First-principles data

r2SCAN+rVV10 gives Bi2U [P4/nmm] a net magnetic moment μ of 0.0 μB per atom. DFT (r2SCAN) gives Pt4TiSr2Ge3 [P-4m2] an ωp of 2.90 eV, a Fermi velocity vF (rms) of 3.95 ×10⁵ m/s, a figure of merit ρ0λ of 25.2 ×10⁻¹⁶ Ω m², a lowest free-carrier plasma energy of 1.40 eV, a maximum Drude plasma frequency of 3.42 eV and a ρ0λ along the best axis of 18.9 ×10⁻¹⁶ Ω m². DFT (r2SCAN) predicts that PtPdLaSi2 [P4/nmm] has a width of the hyperbolic region of 0.00 eV and a mean imaginary part of the interband dielectric function from 800 to 2500 nm of 33. DFT (r2SCAN) gives Ni4B3 [C2/c] a dω/dP of the highest-frequency phonon of 6.1 cm-1/GPa, a Grüneisen constant of the highest-frequency vibration of 1.98 and a K of 226 GPa. DFT (r2SCAN) predicts that Ag11Ba3 [Immm] has a product of resistivity and electron mean free path along the least favourable axis of 27.2 ×10⁻¹⁶ Ω m². r2SCAN shifted to the HSE06 gap with spin–orbit coupling predicts that BiAg2CsS3 [P21/c] has a n(0) of 2.90, an electronic contribution to the dielectric constant of 8.40, an index of refraction n for 589 nm light of 3.40, a birefringence in the long-wavelength limit of 0.167, a refractive-index anisotropy at 589 nm of 0.440 and an E_onset (direct absorption, α = 1/μm) of 1.64 eV. r2SCAN+rVV10 predicts that amorphous Ta0.37Hf0.35Ge0.22W0.06O2.25 (remark: a learned potential made the glass) has a mean Z*_Ge of 3.83 e, a mean Z*_Hf of 5.07 e, a mean Z*_O of -2.26 e, a mean Z*_Ta of 5.67 e and a mean Z*_W of 5.56 e. r2SCAN+rVV10 predicts that Hf2PNSe [P21/m] has a mean atomic volume of 18 Å3/atom. DFT (r2SCAN) predicts that GaBa2SbO6 [Fm-3m] has a root-mean-square displacement of Ba along one axis at 0 K of 0.033 angstrom, a root-mean-square displacement of Ga along one axis at 0 K of 0.037 angstrom, a root-mean-square displacement of Sb along one axis at 0 K of 0.027 angstrom and a root-mean-square displacement of O along one axis at 0 K of 0.057 angstrom. hybrid DFT (HSE06) predicts that TiK5Cl8 [Cmmm] has a highest Ti on-site moment magnitude within atom-centered spheres of 0.84 Bohr magnetons. DFT (r2SCAN) predicts that Au2Ag5Pd2 [P-1] has an ε′(633 nm) of -8.3 and an imaginary dielectric function ε2(633 nm) of 11. r2SCAN+rVV10 gives gallium arsenide (100) [F-43m] with a holmium monosulfide (100) [Fm-3m] overlayer, lattice match 2 a shortest nearest-neighbour distance across the interface of 2.91 angstrom and an interface dipole Δ of -1.96 eV. r2SCAN+rVV10 gives Ta4FeTe4 [Pbam] a Fe 3d PDOS at EF (states/eV/Fe atom) of 0.26, a Ta 5d PDOS at EF (states/eV/Ta atom) of 0.36, a Te 5s PDOS at EF (states/eV/Te atom) of 0.001 and a Te 5p PDOS at EF (states/eV/Te atom) of 0.13. DFT (r2SCAN) predicts that Sr2CuO2Cl2 [I4/mmm] has a specific heat at constant volume at 298 K of 0.460 J/g·K. DFT (r2SCAN) predicts that Ag5KCl6 [C2/m] has a principal EFG component Vzz at the K site of 0.30 ×10²¹ V/m², an asymmetry parameter η of the K EFG tensor of 0.22, a modulus of the potassium nuclear quadrupole coupling e²Qq/h of 0.440 MHz and a highest NQR transition frequency for K of 0.222 MHz. r2SCAN+rVV10 predicts that MgGe2Te2 [P-3m1] has a calculated density of 5.05 g/cc, an E_hull (compound itself excluded from the hull) of 73 meV/atom, an E_coh of 3.36 eV per atom and a N(EF) of 0.12 per eV per atom.